DFT results

| Formula | Space group | Case | Method | Result |
|---|---|---|---|---|
| orthorhombic Sc3In5 | No. 65 | neutral vacancy on the In sublattice (site 2 of 3), calculated in a cell of 32 atoms | DFT (r2SCAN) | N(E) within ~0.4 eV of E_F 0.613 states/eV per atom |
| tetragonal V4W3Mn(110) slab | No. 123 | 8.5 Å slab | DFT (PBEsol) | surface energy σ 3.17 J/m^2 |
| rhombohedral CaAg2Au4Sn | No. 166 | - | DFT (r2SCAN) | worst-axis resistivity scaling figure of merit ρ_0 × λ 17.1 ×10⁻¹⁶ Ω m² |
| rhombohedral KLuPo2 | No. 166 | - | r2SCAN+rVV10 | electron eff. mass (ab plane) 0.37 mₑ; electron effective mass along c 0.85 mₑ |